First-principles data

crystal, symmetry, functional, remark, total magnetic moment per formula unit [μB]
MoOS, F-43m, DFT (r2SCAN), another spin order may be lower, 2.00
Pu3LiK4O8, C2/m, r²SCAN+U, -, 5.00
BiCdK, P4/nmm, DFT-PBE, -, 0.00
Al2ZnGeN4, I-42m, hybrid DFT (HSE06), -, 0.00
AgPrSb2, P4/nmm, r²SCAN+rVV10, 4f moments left out, 0.00
CuLiSb, F-43m, DFT-PBEsol, -, 0.00
FeMgS2, R-3m, DFT (r2SCAN), -, 0.00
tricalcium aluminate, R-3c, DFT (r2SCAN), -, 0.00
HfSbPS6, P21, r²SCAN+rVV10, -, 0.00
Bi3PbMg2Rb3, Cmme, r²SCAN+rVV10, -, 0.00
AlInMnSe4, I-4, HSEsol, -, 0.00
VTaO5, Pnma, DFT (r2SCAN), -, 0.00
In7Zn8ScP8S8, R3m, B3LYP, -, 0.00
AuCd2SbS4, P-3m1, DFT (r2SCAN), -, 0.00
CdMg2Te3, Cmc2_1, r²SCAN+rVV10, -, 0.00
Sc5SbTe5, C2/m, DFT (r2SCAN), -, 0.00
Ir2NiGe6, P-3m1, DFT (r2SCAN), -, 0.00
Sn2FeZr5, I4/mcm, DFT (r2SCAN), -, 1.2
PbPtAc2, Fm-3m, DFT (r2SCAN), -, 0.00
Co6YP4, P-6m2, DFT (r2SCAN), -, 0.00
SrB2O3F2, Pmn2_1, hybrid DFT (HSE06), -, 0.00
Co4Pd, I4/m, DFT-PBEsol, -, 6.99
Na4H3, R-3m, r²SCAN+rVV10, -, 0.00
Mg2V4O9, C2/c, DFT (r2SCAN), -, 6.0